First-principles data

Within DFT-r2SCAN, BiMgO3 (R3) (at 600 K) is found to have a cubic anharmonic force as a percentage of the harmonic force at classical thermal displacements of 22, a percent of heat-carrying phonon scattering due to four-phonon processes of 11 and a 100 × κ_C/(κ_P + κ_C) of 32.
Within r²SCAN+U, ZnCrP2O7 (P-1) (at a temperature of 600 K) is found to have a cubic anharmonic force as a percentage of the harmonic force at classical thermal displacements of 18, a percent of heat-carrying phonon scattering due to four-phonon processes of 26 and a 100 × κ_C/(κ_P + κ_C) of 43.
kesterite Ag2ZnSiSe4 (at a temperature of 300 K) was studied in DFT-r2SCAN, where its cubic anharmonic force as a percentage of the harmonic force at classical thermal displacements equals 22, its percent of heat-carrying phonon scattering due to four-phonon processes equals 32 and its 100 × κ_C/(κ_P + κ_C) equals 24.
Within DFT-r2SCAN, La6IrO12 (R-3) (at a temperature of 600 K) is found to have a cubic anharmonic force as a percentage of the harmonic force at classical thermal displacements of 21, a percent of heat-carrying phonon scattering due to four-phonon processes of 9 and a 100 × κ_C/(κ_P + κ_C) of 24.
SrSnS2 (P21/c) (at 300 K) was studied in r²SCAN+rVV10, where its cubic anharmonic force as a percentage of the harmonic force at classical thermal displacements equals 23, its percent of heat-carrying phonon scattering due to four-phonon processes equals 6 and its 100 × κ_C/(κ_P + κ_C) equals 6.
Within DFT-r2SCAN, ZnAlAsS (R3m) (at a temperature of 600 K) is found to have a cubic anharmonic force as a percentage of the harmonic force at classical thermal displacements of 24, a percent of heat-carrying phonon scattering due to four-phonon processes of 20 and a 100 × κ_C/(κ_P + κ_C) of 2.
PtGeSe (Pca21) (at 600 K) was studied in DFT-r2SCAN, where its cubic anharmonic force as a percentage of the harmonic force at classical thermal displacements equals 18, its percent of heat-carrying phonon scattering due to four-phonon processes equals 4 and its 100 × κ_C/(κ_P + κ_C) equals 1.
Within DFT-r2SCAN, SrCaSi (Pnma) (at 600 K) is found to have a cubic anharmonic force as a percentage of the harmonic force at classical thermal displacements of 25, a percent of heat-carrying phonon scattering due to four-phonon processes of 15 and a 100 × κ_C/(κ_P + κ_C) of 15.